DFT results

| Compound | Symmetry | System | Functional | Remark | Result |
|---|---|---|---|---|---|
| TaNb₂Te₆ | C2/m, monoclinic | - | r2SCAN+rVV10 | - | DOS at EF 0.35 per eV per atom |
| tantalum hemicarbide (0001) covered by cadmium(0001) | - | - | r2SCAN+rVV10 | - | interfacial work of separation 2.78 J/m^2; metal–substrate work of adhesion Wa (not exceeding 2σ_metal) 0.919 J/m^2; contact angle 0 °; interfacial distance 2.44 Å |
| HfTaV₂O₆ | R3, rhombohedral | - | GGA-PBEsol | not the ground state; doubtful: it relaxed to a cell whose proportions differ from the given one's by over 8% | E_form -2.6 eV/atom |
| LiPdF₆ | R3̄, rhombohedral | - | r²SCAN | - | resistivity × MFP, worst axis 38.4 ×10⁻¹⁶ Ω m²; current spin polarisation P -100 % |
| Ba₆SnNb₄O₁₈ (101̄4) surface | R3̄m, rhombohedral | BaO termination above Ba | r²SCAN | - | perpendicular relaxation of the outermost barium atoms away from the slab's central plane -0.14 Å; perpendicular relaxation of the outermost oxygen atoms away from the slab's central plane -0.06 Å |
| Ti₂ON₂ | P1, triclinic | - | r²SCAN | - | incompressibility 231 GPa |
| ZnSe2 | Fm-3m | - | r²SCAN | - | mean atomic volume 21 A^3/atom |
| ScVCu₄Al₂ | I4₁/amd, tetragonal | - | r²SCAN | - | mean atomic volume 14 A^3/atom |
| CaMnP4O12 | C2/c | at 300 K | r2SCAN+U | - | frequency ω at which the normalized cumulative κL of 100 nm grains reaches 50% 92 1/cm |
| BaMgTe₂O₇ | Ama2, orthorhombic | S_O defect, site 8c at 0.01 0.14 0.69 | r2SCAN with HSE06 band edges | further charges may be stable | ZPL for capture of a valence-band hole (initial charge state +1) 2.05 eV |
| C3H9ClOPdS | P21/c | - | r2SCAN+rVV10 | - | energy separation ΔE to the next valence band 0.00 eV |
| melt-quenched amorphous (B₂O₃)₀.₇₁(BaO)₀.₂(Al₂O₃)₀.₀₉ | - | - | r2SCAN+rVV10 | a learned potential made the glass | harmonic cV at 500 K 0.901 J/g·K; harmonic cV at 600 K 0.973 J/g·K |